Simulation summary

## La6Rh2Sn (C2/m)
DFT (r2SCAN) results
volume-specific absorption cross-section σ_abs/V of a small sphere in H₂O (400–700 nm): 16 μm²/μm³
volume-specific absorption cross-section σ_abs/V of a small sphere in H₂O (700–1350 nm): 5.2 μm²/μm³

## ordered Mg0.75Cd0.25Te (P-43m), vacant Mg site, at the allowed chemical potentials that minimize its formation energy
r2SCAN+rVV10 with HSE06 band edges results
remark: further charges may be stable
energy of formation for net charge +3 with the electron chemical potential at the VBM: 1.37 eV
energy of formation for net charge +2 with the electron chemical potential at the VBM: 1.35 eV
energy of formation for net charge 0 with the electron chemical potential at the VBM: 2.40 eV
energy of formation for net charge -1 with the electron chemical potential at the VBM: 2.90 eV
energy of formation for net charge -2 with the electron chemical potential at the VBM: 4.25 eV

## TiCo6Sn6 (P6/mmm)
DFT (PBEsol) results
bulk modulus K: 156 GPa

## Pd4Zn3In (R-3m)
DFT (r2SCAN) results
interband contribution to ε2 at 3 eV: 5.9
interband contribution to ε2 at 5 eV: 6.3

## MgHfN2 (R-3m)
DFT (r2SCAN) results
wavenumber of the lowest-lying optical phonon at the Brillouin zone centre (negative if imaginary): 156.5 cm⁻¹
lattice thermal conductivity (κxx + κyy + κzz)/3 at 300 K: 19.29 W/(m K)
lattice thermal conductivity perpendicular to the c axis at 300 K: 22.36 W/(m K)
lattice thermal conductivity parallel to c (300 K): 13.17 W/(m K)
average κL at 300 K (isotopically pure): 19.62 W/(m K)

## Ba2BiO4 (C2)
DFT (r2SCAN) results
electronic dielectric constant: 7.20
ionic dielectric constant ε_ion: 19.5
n: 2.68
birefringence Δn: 0.779
sub-bandgap reflectance: 0.209
electronic dipole polarizability: 20.8 Å³ per formula unit

## MnO4Ta (P-1)
r2SCAN+U shifted to the HSE06 gap results
refractive index extrapolated to infinite wavelength: 2.23
electronic dielectric constant: 4.97
refractive index at 589 nm: 2.31
birefringence in the long-wavelength limit: 0.280
birefringence at 589 nm: 0.323
Abbe number (νd): 17

## CrGdNiSi4Sm (Pmmn), (102) facet
DFT (r2SCAN) results
E_surf: 1.6 J m-2